Within r2SCAN with spin–orbit coupling, Cr1 F6 Na1 Rb2 (Fm-3m) is found to have a chromium orbital moment m_orb for S ∥ a of -0.025 μ_B.
Within r2SCAN with spin–orbit coupling, Fe1 Nb1 Pt1 Rh1 (Pmmm) is found to have a platinum orbital moment m_orb for S ∥ a of 0.015 μ_B.
MnRu2Ir5 (I4/mmm) was studied in r2SCAN with spin–orbit coupling, where its orbital moment of Mn for c-axis magnetisation equals 0.070 μ_B, its manganese orbital moment m_orb for S ∥ a equals 0.081 μ_B and its ruthenium orbital moment m_orb for S ∥ a equals -0.013 μ_B.
Cu1 Sc2 Ti1 (P4/mmm) was studied in r2SCAN with spin–orbit coupling, where its orbital moment of Cu for c-axis magnetisation equals 0.000 μ_B and its copper orbital moment m_orb for S ∥ a equals 0.005 μ_B.
F2 Ge1 O4 V2 (Pnma) was studied in r2SCAN with spin–orbit coupling, where its orbital moment of V for c-axis magnetisation equals -0.034 μ_B and its orbital magnetic moment of vanadium with spins along the b axis equals -0.027 μ_B.
O6 Pt1 Rh1 Sr1 (P312) was studied in r2SCAN with spin–orbit coupling, where its orbital moment of Pt for c-axis magnetisation equals 0.050 μ_B, its orbital moment of Rh for c-axis magnetisation equals 0.078 μ_B, its orbital moment of O for c-axis magnetisation equals 0.014 μ_B, its m_orb(Pt) for M ∥ [1 −1 0] equals 0.077 μ_B, its m_orb(Rh) for M ∥ [1 −1 0] equals 0.085 μ_B and its m_orb(O) for M ∥ [1 −1 0] equals 0.016 μ_B.
Within r2SCAN with spin–orbit coupling, Cu1 Ni1 Pt1 (Imm2) is found to have an orbital moment of Pt for c-axis magnetisation of 0.050 μ_B.
FeNiRhCu (F-43m) was studied in r2SCAN with spin–orbit coupling, where its iron orbital moment m_orb for S ∥ a equals 0.048 μ_B, its nickel orbital moment m_orb for S ∥ a equals 0.038 μ_B and its rhodium orbital moment m_orb for S ∥ a equals 0.021 μ_B.
Within r2SCAN with spin–orbit coupling, Mn3CoRu2As3 (Amm2) is found to have an orbital moment of Ru for c-axis magnetisation of -0.004 μ_B, an orbital magnetic moment of cobalt with spins along the b axis of 0.010 μ_B and an orbital magnetic moment of ruthenium with spins along the b axis of -0.006 μ_B.
Within r2SCAN with spin–orbit coupling, Cu1 Ni6 Rh1 (Fmmm) is found to have an orbital moment of Cu for c-axis magnetisation of 0.003 μ_B.
Within r2SCAN with spin–orbit coupling, Nb2FeRu5B2 (P4/mbm) is found to have an orbital moment of Fe for c-axis magnetisation of 0.050 μ_B.
Within r2SCAN with spin–orbit coupling, Co3 Ru1 Zr4 (Pmmm) is found to have an orbital moment of Ru for c-axis magnetisation of 0.002 μ_B.
KCr(SO₄)₂ (anhydrous chrome alum) (P-3) was studied in r2SCAN with spin–orbit coupling, where its orbital moment of Cr for c-axis magnetisation equals -0.028 μ_B and its chromium orbital moment m_orb for S ∥ a equals -0.028 μ_B.
CrGeSe3 (R-3) was studied in r2SCAN with spin–orbit coupling, where its orbital moment of Se for c-axis magnetisation equals 0.001 μ_B.
Within r2SCAN with spin–orbit coupling, Au3 Co1 La4 (P4/mmm) is found to have an orbital moment of Co for c-axis magnetisation of 0.074 μ_B and a cobalt orbital moment m_orb for S ∥ a of 0.079 μ_B.
Within r2SCAN with spin–orbit coupling, Nb1 Pt6 Ti1 (P4/mmm) is found to have an orbital moment of Nb for c-axis magnetisation of -0.012 μ_B.
Co1 Cu2 Pd1 Sc4 (R-3m) was studied in r2SCAN with spin–orbit coupling, where its orbital moment of Co for c-axis magnetisation equals 0.047 μ_B and its cobalt orbital moment m_orb for S ∥ a equals 0.048 μ_B.
Within r2SCAN with spin–orbit coupling, Al1 Ni2 Pd8 (C2/m) is found to have an orbital magnetic moment of nickel with spins along the b axis of 0.072 μ_B.
Within r2SCAN with spin–orbit coupling, Cr1 O1 Se1 (C2/m) is found to have an orbital magnetic moment of chromium with spins along the b axis of -0.024 μ_B and an orbital magnetic moment of selenium with spins along the b axis of 0.003 μ_B.
Ni2 Pd1 (Fd-3m) was studied in r2SCAN with spin–orbit coupling, where its nickel orbital moment m_orb for S ∥ a equals 0.063 μ_B and its palladium orbital moment m_orb for S ∥ a equals 0.030 μ_B.
La1 Pt2 Ti1 Zn1 (I-4m2) was studied in r2SCAN with spin–orbit coupling, where its titanium orbital moment m_orb for S ∥ a equals 0.001 μ_B.
Within r2SCAN with spin–orbit coupling, Cu1 Mg2 O8 V2 (P2₁/c) is found to have an orbital magnetic moment of copper with spins along the b axis of 0.023 μ_B and a m_orb(Cu) for M ∥ [4 0 −3] of 0.032 μ_B.
NbFe4Al (F-43m) was studied in r2SCAN with spin–orbit coupling, where its niobium orbital moment m_orb for S ∥ a equals -0.021 μ_B and its iron orbital moment m_orb for S ∥ a equals 0.040 μ_B.
Within r2SCAN with spin–orbit coupling, Ge1 Ni1 Rh4 Zn2 (P4/mmm) is found to have an orbital moment of Ni for c-axis magnetisation of 0.087 μ_B and a nickel orbital moment m_orb for S ∥ a of 0.097 μ_B.
Within r2SCAN with spin–orbit coupling, Cu4 Ti1 V1 Zn2 (P4/mmm) is found to have an orbital moment of V for c-axis magnetisation of -0.021 μ_B and an orbital magnetic moment of vanadium with spins along the b axis of -0.020 μ_B.
Fe1 Ga8 Y2 (P4/mmm) was studied in r2SCAN with spin–orbit coupling, where its iron orbital moment m_orb for S ∥ a equals 0.058 μ_B.
Rh3 Ru1 V2 (P2/m) was studied in r2SCAN with spin–orbit coupling, where its orbital magnetic moment of vanadium with spins along the b axis equals -0.001 μ_B.
Within r2SCAN with spin–orbit coupling, Mn2TiSi (P4/mmm) is found to have an orbital moment of Ti for c-axis magnetisation of -0.010 μ_B and a titanium orbital moment m_orb for S ∥ a of -0.010 μ_B.
Within r2SCAN with spin–orbit coupling, CoSn (P63/mmc) is found to have a m_orb(Co) for M ∥ [210] of 0.079 μ_B and an orbital magnetic moment of cobalt with spins along the b axis of 0.080 μ_B.
CoPt2 (Cmcm) was studied in r2SCAN with spin–orbit coupling, where its cobalt orbital moment m_orb for S ∥ a equals 0.084 μ_B and its orbital moment of Co for c-axis magnetisation equals 0.047 μ_B.
Within r2SCAN with spin–orbit coupling, Ge3 Ni12 Pt1 (P4/mmm) is found to have an orbital moment of Pt for c-axis magnetisation of 0.127 μ_B and a platinum orbital moment m_orb for S ∥ a of 0.166 μ_B.
Rh2 Sn1 Y1 (Fm-3m) was studied in r2SCAN with spin–orbit coupling, where its rhodium orbital moment m_orb for S ∥ a equals 0.025 μ_B.